DFT results

Y2AuSn in No. 11 by DFT-r2SCAN => spectral extent of optical hyperbolicity 0.13 eV, interband ε2 averaged over 800–2500 nm 18
SrLaPdAg in Amm2 by DFT-r2SCAN => spectral extent of optical hyperbolicity 0.00 eV, interband ε2 averaged over 800–2500 nm 26
Sr2Ag4In3Al in No. 115 by DFT-r2SCAN => spectral extent of optical hyperbolicity 0.00 eV, interband ε2 averaged over 800–2500 nm 29
Ca3RhZn in No. 59 by DFT-r2SCAN => spectral extent of optical hyperbolicity 0.00 eV, interband ε2 averaged over 800–2500 nm 27
SrCu6Ga4 in P-6m2 by DFT-r2SCAN => spectral extent of optical hyperbolicity 0.00 eV, interband ε2 averaged over 800–2500 nm 47
Ni12SiB5 in No. 71 by DFT-r2SCAN => spectral extent of optical hyperbolicity 0.00 eV, interband ε2 averaged over 800–2500 nm 55
Ba3Rh2Zn4 in No. 12 by DFT-r2SCAN => spectral extent of optical hyperbolicity 0.00 eV, interband ε2 averaged over 800–2500 nm 31
La3Ag4P4O2 in I4/mmm by DFT-r2SCAN => spectral extent of optical hyperbolicity 0.13 eV, interband ε2 averaged over 800–2500 nm 9.1
La4Mg in I4/mmm by DFT-r2SCAN => spectral extent of optical hyperbolicity 0.00 eV, interband ε2 averaged over 800–2500 nm 45
YScCTe in No. 187 by DFT-r2SCAN => spectral extent of optical hyperbolicity 0.00 eV, interband ε2 averaged over 800–2500 nm 5.4
Ba2Pd4CuSb3 in No. 115 by DFT-r2SCAN => spectral extent of optical hyperbolicity 0.00 eV, interband ε2 averaged over 800–2500 nm 22
Ca3ScMg4 in P4/mmm by DFT-r2SCAN => spectral extent of optical hyperbolicity 0.00 eV, interband ε2 averaged over 800–2500 nm 19
Sr4LaAg5 in No. 123 by DFT-r2SCAN => spectral extent of optical hyperbolicity 0.00 eV, interband ε2 averaged over 800–2500 nm 18
LaGa2Al2 in No. 139 by DFT-r2SCAN => spectral extent of optical hyperbolicity 0.00 eV, interband ε2 averaged over 800–2500 nm 36
Mg2Ag5In2 in No. 38 by DFT-r2SCAN => spectral extent of optical hyperbolicity 0.00 eV, interband ε2 averaged over 800–2500 nm 27
CaPt2Al9 in No. 141 by DFT-r2SCAN => spectral extent of optical hyperbolicity 0.00 eV, interband ε2 averaged over 800–2500 nm 60
La5Mg in No. 189 by DFT-r2SCAN => spectral extent of optical hyperbolicity 0.00 eV, interband ε2 averaged over 800–2500 nm 62
Mg2AuGa in No. 11 by DFT-r2SCAN => spectral extent of optical hyperbolicity 0.00 eV, interband ε2 averaged over 800–2500 nm 35
La2Rh3Ga2 in No. 63 by DFT-r2SCAN => spectral extent of optical hyperbolicity 0.00 eV, interband ε2 averaged over 800–2500 nm 39
HfZrNb2 in No. 35 by DFT-r2SCAN => spectral extent of optical hyperbolicity 0.00 eV, interband ε2 averaged over 800–2500 nm 56
MgInGa2 in No. 63 by DFT-r2SCAN => spectral extent of optical hyperbolicity 0.00 eV, interband ε2 averaged over 800–2500 nm 43
Sc6SbS5 in No. 12 by DFT-r2SCAN => spectral extent of optical hyperbolicity 0.00 eV, interband ε2 averaged over 800–2500 nm 21
Ni12GeSi3 in No. 123 by DFT-r2SCAN => spectral extent of optical hyperbolicity 0.00 eV, interband ε2 averaged over 800–2500 nm 55
La2AuZn3Ge4 in No. 115 by DFT-r2SCAN => spectral extent of optical hyperbolicity 0.10 eV, interband ε2 averaged over 800–2500 nm 33
Ti10Al3Sb3 in No. 189 by DFT-r2SCAN => spectral extent of optical hyperbolicity 0.00 eV, interband ε2 averaged over 800–2500 nm 36
Sr2LaPd2 in No. 127 by DFT-r2SCAN => spectral extent of optical hyperbolicity 0.00 eV, interband ε2 averaged over 800–2500 nm 29
SrAuZn3 in No. 107 by DFT-r2SCAN => spectral extent of optical hyperbolicity 0.00 eV, interband ε2 averaged over 800–2500 nm 37
Ca2PtGe3 in P6/mmm by DFT-r2SCAN => spectral extent of optical hyperbolicity 0.00 eV, interband ε2 averaged over 800–2500 nm 19
Sr2Pd4Zn3Sn in No. 115 by DFT-r2SCAN => spectral extent of optical hyperbolicity 0.00 eV, interband ε2 averaged over 800–2500 nm 42
MgNi4Sn5 in No. 12 by DFT-r2SCAN => spectral extent of optical hyperbolicity 0.00 eV, interband ε2 averaged over 800–2500 nm 46
Sr2Ir4GaSn3 in No. 115 by DFT-r2SCAN => spectral extent of optical hyperbolicity 0.00 eV, interband ε2 averaged over 800–2500 nm 38
Ca4RuZn in No. 15 by DFT-r2SCAN => spectral extent of optical hyperbolicity 0.00 eV, interband ε2 averaged over 800–2500 nm 35